DFT results

At the r2SCAN level, orthorhombic B₂HoOs (space group Pnma) shows an interband ε2 (0.5 eV) of 60, an interband ε2 (0.75 eV) of 26, an interband ε2 (1 eV) of 17, an interband ε2 (1.25 eV) of 16, an interband ε2 (1.5 eV) of 21 and an interband ε2 (2 eV) of 19. At the r2SCAN level, tetragonal Pd₇ScSi₂ (space group I4/mmm) shows an interband ε2 (0.5 eV) of 64, an interband ε2 (0.75 eV) of 34, an interband ε2 (1 eV) of 19, an interband ε2 (1.25 eV) of 17, an interband ε2 (1.5 eV) of 22 and an interband ε2 (2 eV) of 26.